With DFT-PBEsol, we obtain for IrCuZn₆ (No. 25) a cell volume V of 106.2 Å³ and a number of atoms in the cell of 8. With r2SCAN+rVV10, we obtain for Ra₂ZrSe₄ (No. 139) a unit cell volume of 453.7 Å³, a number of atoms in the cell of 14 and a volume per atom of 32.41 Å³. With DFT-r2SCAN, we obtain for MgCd2O3 (P-3m1) a volume of the conventional unit cell of 141.7 Å³ and a number of formula units Z of 2. With r2SCAN+rVV10, we obtain for LiNiGa₂ (No. 225) a cell volume V (16 atoms) of 197.0 Å³. Calculations on AgAu₃Sn (No. 15) with DFT-PBEsol yield a volume of the unit cell of 361.1 Å³ and a number of atoms in the cell of 20. With DFT-r2SCAN, we obtain for PtGa₂ (No. 62) a unit cell volume of 191.5 Å³ and a number of formula units Z of 4. Calculations on ordered AlAs₀.₂₅P₀.₇₅ (No. 221) with DFT-PBEsol yield a unit-cell volume (8 atoms) of 131.9 Å³. Calculations on Ca₂PF (No. 59) with DFT-r2SCAN yield a conventional cell volume (Z = 2) of 169.6 Å³. Calculations on Sm₂Au₂In (No. 65) with MACE-MPA-0 (machine-learned potential) yield a conventional cell volume (10 atoms) of 251.5 Å³. Calculations on Tl2SnPbSe3 (Cm) with DFT-PBEsol yield a unit cell volume of 404.6 Å³ and a number of formula units Z of 2. Calculations on HP3-SiS₂ with MACE-MPA-0 (machine-learned potential) yield a cell volume of 278.6 Å³ and a number of atoms in the cell of 12. With DFT-r2SCAN, we obtain for Ni₂B (No. 180) a cell volume of 153.5 Å³ and a number of formula units Z of 6.